DFT results

Compound & Space group & Functional & Cell volume V (hexagonal axes) [Å³] & Number of formula units Z \\
\hline
FeI$_3$ & R-3 & r2SCAN+rVV10 & 829.4 & 6 \\